| Formula | Symmetry | Case | Theory | Remark | Result |
|---|---|---|---|---|---|
| SrCaSi | Pnma | substitutional P on the Si site, in the growth regime where the defect forms most readily | r²SCAN with HSE06 band edges | further charges may be stable | formation energy with Fermi level at valence band top (charge +1) -0.53 eV; formation energy with Fermi level at valence band top (charge 0) 0.32 eV |
| Cu3Ga3Te4Se2 | C2 | Si on Ga's site, site 4c at 0.12 1.0 0.86, in the growth that favours it most | r²SCAN+rVV10 with HSE06 band edges | - | formation energy with Fermi level at valence band top (charge +1) 0.14 eV; formation energy with Fermi level at valence band top (charge 0) 1.32 eV; formation energy with Fermi level at valence band top (charge -1) 2.64 eV |
| HT-clinoenstatite MgSiO₃ | - | substitutional Ce on the Mg site, lattice site 4e (0, 0.74, 0.25), growth environment where the defect forms most readily | r²SCAN with HSE06 band edges | further charges may be stable | formation energy with Fermi level at valence band top (charge +2) -4.37 eV; formation energy with Fermi level at valence band top (charge +1) -2.38 eV; formation energy with Fermi level at valence band top (charge 0) 3.85 eV |
| InGa₂Sb₃ | Cc | Sb monovacancy, Wyckoff position 4a at (0.37, 0.41, 0.11), chemical potentials most favourable to the defect | r²SCAN+rVV10 with HSE06 band edges | - | formation energy with Fermi level at valence band top (charge +3) 3.07 eV; formation energy with Fermi level at valence band top (charge -1) 2.44 eV; formation energy with Fermi level at valence band top (charge -2) 2.81 eV; formation energy with Fermi level at valence band top (charge -3) 3.31 eV |
| CaZn₃O₄ | Cm | interstitial H atom, in the growth regime where the defect forms most readily | r²SCAN with HSE06 band edges | - | formation energy with Fermi level at valence band top (charge +1) -1.61 eV; formation energy with Fermi level at valence band top (charge 0) 1.37 eV; formation energy with Fermi level at valence band top (charge -1) 4.86 eV |
| Ca5Ga2Sb6 | Pbam | N on Sb's site, site 4g at 0.16 0.82 0, in the growth that favours it most | r²SCAN+rVV10 with HSE06 band edges | - | formation energy with Fermi level at valence band top (charge 0) 2.44 eV; formation energy with Fermi level at valence band top (charge -2) 3.60 eV |
| ordered GaAs₀.₇₅P₀.₂₅ | P-43m | substitutional O on the As site, in the growth regime where the defect forms most readily | r²SCAN with HSE06 band edges | - | formation energy with Fermi level at valence band top (charge +1) 1.59 eV; formation energy with Fermi level at valence band top (charge 0) 2.65 eV; formation energy with Fermi level at valence band top (charge -1) 3.41 eV; formation energy with Fermi level at valence band top (charge -2) 5.58 eV; formation energy with Fermi level at valence band top (charge -3) 7.55 eV |
| stannite-type CuZn₂GaS₄ | - | Zn monovacancy, in the growth regime where the defect forms most readily | r²SCAN with HSE06 band edges | further charges may be stable | formation energy with Fermi level at valence band top (charge -1) 2.19 eV; formation energy with Fermi level at valence band top (charge -2) 3.09 eV |
| YAG (Y₃Al₅O₁₂) | - | substitutional Ti on the Y site, in the growth regime where the defect forms most readily | r²SCAN with HSE06 band edges | - | formation energy with Fermi level at valence band top (charge +1) -2.26 eV; formation energy with Fermi level at valence band top (charge -1) 6.02 eV |
| Ba₂MgGa₂P₄ | C2/m | Ba monovacancy, in the growth regime where the defect forms most readily | r²SCAN with HSE06 band edges | further charges may be stable | formation energy with Fermi level at valence band top (charge +2) -0.62 eV; formation energy with Fermi level at valence band top (charge 0) 0.36 eV; formation energy with Fermi level at valence band top (charge -2) 1.90 eV |
| double perovskite Ba₂CaTeO₆ | - | substitutional N on the O site, in the growth regime where the defect forms most readily | r²SCAN with HSE06 band edges | - | formation energy with Fermi level at valence band top (charge +1) 2.32 eV; formation energy with Fermi level at valence band top (charge 0) 3.65 eV; formation energy with Fermi level at valence band top (charge -1) 6.00 eV |
| ordered Cd₀.₇₅Zn₀.₂₅Te | I-42m | substitutional Al on the Zn site, in the growth regime where the defect forms most readily | r²SCAN+rVV10 with HSE06 band edges | - | formation energy with Fermi level at valence band top (charge +1) -0.98 eV; formation energy with Fermi level at valence band top (charge 0) 0.71 eV |
| wurtzite InSb | - | substitutional N on the Sb site, in the growth regime where the defect forms most readily | r²SCAN+rVV10 with HSE06 band edges | - | formation energy with Fermi level at valence band top (charge 0) 2.32 eV; formation energy with Fermi level at valence band top (charge -1) 3.05 eV; formation energy with Fermi level at valence band top (charge -2) 4.01 eV |
| BaAl₂Te₄ | P4/nbm | substitutional N on the Te site, in the growth regime where the defect forms most readily | r²SCAN+rVV10 with HSE06 band edges | further charges may be stable | formation energy with Fermi level at valence band top (charge 0) 3.68 eV; formation energy with Fermi level at valence band top (charge -1) 4.28 eV |
| Dy2O3 | P-3m1 | interstitial Li, in the growth that favours it most | r²SCAN with HSE06 band edges | further charges may be stable | formation energy with Fermi level at valence band top (charge +1) -2.66 eV |
| CdInPS | R3m | Tb on Cd's site, in the growth that favours it most | r²SCAN+rVV10 with HSE06 band edges | - | formation energy with Fermi level at valence band top (charge +1) 0.34 eV; formation energy with Fermi level at valence band top (charge 0) 1.91 eV |
| Th₂O(PO₄)₂ | Cmce | substitutional C on the O site, 16g (0.17, 0.18, 0.42), in the defect's most favourable growth limit | r²SCAN with HSE06 band edges | further charges may be stable | formation energy with Fermi level at valence band top (charge -2) 12.81 eV |
| alpha-cristobalite GeO2 | P41212 | interstitial Ge, in the growth that favours it most | r²SCAN with HSE06 band edges | further charges may be stable | formation energy with Fermi level at valence band top (charge +4) -5.98 eV; formation energy with Fermi level at valence band top (charge +3) -5.27 eV; formation energy with Fermi level at valence band top (charge +2) -4.74 eV; formation energy with Fermi level at valence band top (charge 0) 3.10 eV |
| K₂MgH₄ | I4/mmm | substitutional Cu on the Mg site, at the chemical potentials of the host's decomposition phases | r²SCAN with HSE06 band edges | further charges may be stable | formation energy with Fermi level at valence band top (charge +3) -1.14 eV; formation energy with Fermi level at valence band top (charge +2) -0.50 eV; formation energy with Fermi level at valence band top (charge +1) 0.23 eV; formation energy with Fermi level at valence band top (charge 0) 2.65 eV; formation energy with Fermi level at valence band top (charge -1) 5.43 eV |
| Cs2SO4 | Pnma | Ca on Cs's site, site 4c at 0.33 0.25 0.91, in the growth that favours it most | r²SCAN with HSE06 band edges | further charges may be stable | formation energy with Fermi level at valence band top (charge +1) -2.37 eV; formation energy with Fermi level at valence band top (charge 0) 2.85 eV; formation energy with Fermi level at valence band top (charge -1) 10.76 eV |
| tetragonal YNbO4 | I41/a | N on O's site, in the growth that favours it most | r²SCAN with HSE06 band edges | further charges may be stable | formation energy with Fermi level at valence band top (charge +3) -2.67 eV; formation energy with Fermi level at valence band top (charge +2) -1.01 eV; formation energy with Fermi level at valence band top (charge +1) 0.78 eV; formation energy with Fermi level at valence band top (charge 0) 2.65 eV; formation energy with Fermi level at valence band top (charge -1) 4.55 eV |
| ferroelectric orthorhombic HfO₂ | - | interstitial As atom, in the growth regime where the defect forms most readily | r²SCAN with HSE06 band edges | - | formation energy with Fermi level at valence band top (charge -2) 15.47 eV; formation energy with Fermi level at valence band top (charge -3) 19.01 eV |
| skutterudite IrAs₃ | - | substitutional C on the As site, in the growth regime where the defect forms most readily | r²SCAN with HSE06 band edges | - | formation energy with Fermi level at valence band top (charge 0) 3.56 eV; formation energy with Fermi level at valence band top (charge -1) 3.56 eV |
| ordered Hg₀.₅Cd₀.₅Te | P-4m2 | substitutional Li on the Cd site, in the growth regime where the defect forms most readily | r²SCAN+rVV10 with HSE06 band edges | - | formation energy with Fermi level at valence band top (charge +1) 0.98 eV; formation energy with Fermi level at valence band top (charge 0) 0.64 eV; formation energy with Fermi level at valence band top (charge -1) 0.66 eV |